Computed values

formula, space group, theory, result
NiRuSi₂Sr, I-4m2, DFT-PBEsol, unit-cell volume (Z = 2) 168.3 Å³; volume per atom 16.83 Å³
Ge₂HfO₈Si, Cmmm, MACE-MPA-0 (machine-learned potential), unit cell volume 238.1 Å³; number of atoms in the cell 24
Ga₇Ge₄Mn₉, P4mm, DFT-r2SCAN, cell volume 301.6 Å³; number of atoms in the cell 20
Cu(AsF6)2, P-1, r2SCAN+U+rVV10, unit cell volume 175.1 Å³; number of formula units Z 1
CaLi₄S₂Si₂, P-3m1, DFT-r2SCAN, volume of the unit cell 161.0 Å³; number of formula units Z 1
GaGeSbSe₄, I-4m2, DFT (LDA), unit cell volume (14 atoms) 319.0 Å³
K3YCl6, R-3, DFT-PBEsol, cell volume (hexagonal axes) 959.5 Å³; number of atoms in the cell 30
Al₅As₂N₂Sb, R3m, DFT-r2SCAN, cell volume V (hexagonal axes) 552.0 Å³; number of atoms in the cell 30
Cu₁₆FeMg₈Sn₇Te₃₂, I-42m, r2SCAN+rVV10, volume of the unit cell 3744 Å³; number of formula units Z 2
IO₅Pa, P2₁, DFT-r2SCAN, cell volume 193.2 Å³; number of formula units Z 2; volume per atom 13.80 Å³
HoN₂PaSe, I4mm, DFT-r2SCAN, conventional cell volume 181.9 Å³; number of formula units Z 2
As₄Bi₅S, Immm, DFT-r2SCAN, cell volume V (Z = 2) 534.5 Å³